{"compound": "HoRuSi", "space_group": "Pnma", "method": "DFT-r2SCAN", "real part of the dielectric function at 633 nm": 4.3, "imaginary part of the dielectric function at 633 nm": 19}
{"compound": "Cu4Sb", "space_group": "I4/m", "method": "DFT-r2SCAN", "real part of the dielectric function at 633 nm": -11, "imaginary part of the dielectric function at 633 nm": 20}
{"compound": "Ta₅Mo₄Rh", "space_group": "P4/mmm", "method": "DFT-r2SCAN", "real part of the dielectric function at 633 nm": -4.8, "imaginary part of the dielectric function at 633 nm": 25}
{"compound": "base-centered orthorhombic (BCO) TiNi", "method": "DFT-r2SCAN", "real part of the dielectric function at 633 nm": 2.3, "imaginary part of the dielectric function at 633 nm": 22}
{"compound": "Ca₃Al₂Ge₂", "space_group": "Immm", "method": "DFT-r2SCAN", "real part of the dielectric function at 633 nm": 14, "imaginary part of the dielectric function at 633 nm": 16}
{"compound": "Ga₆Al₇", "space_group": "C2/m", "method": "DFT-r2SCAN", "real part of the dielectric function at 633 nm": -54, "imaginary part of the dielectric function at 633 nm": 24}
{"compound": "bcc Co", "method": "DFT-r2SCAN", "real part of the dielectric function at 633 nm": -1.8, "imaginary part of the dielectric function at 633 nm": 5.6}
{"compound": "La6GeSe3S2", "space_group": "C2/m", "method": "r2SCAN+rVV10", "real part of the dielectric function at 633 nm": 1.1, "imaginary part of the dielectric function at 633 nm": 4.9}
{"compound": "LaRhGa₄", "space_group": "Cmcm", "method": "DFT-r2SCAN", "real part of the dielectric function at 633 nm": -8.0, "imaginary part of the dielectric function at 633 nm": 23}
{"compound": "NbNi6Cu", "space_group": "P-6m2", "method": "DFT-r2SCAN", "real part of the dielectric function at 633 nm": -0.91, "imaginary part of the dielectric function at 633 nm": 31}
{"compound": "Ru₂PdZn₉", "space_group": "P4/mmm", "method": "DFT-r2SCAN", "real part of the dielectric function at 633 nm": -2.8, "imaginary part of the dielectric function at 633 nm": 14}
{"compound": "Hf₃Mo₂Ga₃", "space_group": "P6₃/mcm", "method": "DFT-r2SCAN", "real part of the dielectric function at 633 nm": 4.3, "imaginary part of the dielectric function at 633 nm": 25}
{"compound": "VWRuPt", "space_group": "Pmmm", "method": "DFT-r2SCAN", "real part of the dielectric function at 633 nm": -1.1, "imaginary part of the dielectric function at 633 nm": 39}
{"compound": "HfNbS₄", "space_group": "P2/m", "method": "r2SCAN+rVV10", "real part of the dielectric function at 633 nm": 8.8, "imaginary part of the dielectric function at 633 nm": 8.5}
{"compound": "La₂MgAu₃Al₄", "space_group": "P4̄m2", "method": "DFT-r2SCAN", "real part of the dielectric function at 633 nm": 0.86, "imaginary part of the dielectric function at 633 nm": 15}
{"compound": "WRh₂Pd₄", "space_group": "C2/m", "method": "DFT-r2SCAN", "real part of the dielectric function at 633 nm": -8.1, "imaginary part of the dielectric function at 633 nm": 37}
{"compound": "LaAu₂InSn", "space_group": "P4/nmm", "method": "DFT-r2SCAN", "real part of the dielectric function at 633 nm": 0.10, "imaginary part of the dielectric function at 633 nm": 20}
{"compound": "CaScHfPt₂", "space_group": "I4̄m2", "method": "DFT-r2SCAN", "real part of the dielectric function at 633 nm": 1.9, "imaginary part of the dielectric function at 633 nm": 12}
{"compound": "SrCuSb", "space_group": "P6̄m2", "method": "r2SCAN+rVV10", "real part of the dielectric function at 633 nm": 21, "imaginary part of the dielectric function at 633 nm": 13}
{"compound": "TbRh4B4", "space_group": "P42/nmc", "method": "DFT-r2SCAN", "imaginary part of the dielectric function at 633 nm": 19}
{"compound": "Ba3Cu2", "space_group": "P-3m1", "method": "DFT-r2SCAN", "real part of the dielectric function at 633 nm": -2.7, "imaginary part of the dielectric function at 633 nm": 5.3}
{"compound": "GdNiP", "space_group": "P63/mmc", "method": "DFT-r2SCAN", "real part of the dielectric function at 633 nm": 2.6, "imaginary part of the dielectric function at 633 nm": 11}
{"compound": "Mg₂PtZn", "space_group": "Cmcm", "method": "DFT-r2SCAN", "real part of the dielectric function at 633 nm": -12, "imaginary part of the dielectric function at 633 nm": 21}
{"compound": "Hf2Ge", "space_group": "P-62m", "method": "DFT-r2SCAN", "real part of the dielectric function at 633 nm": 3.9, "imaginary part of the dielectric function at 633 nm": 28}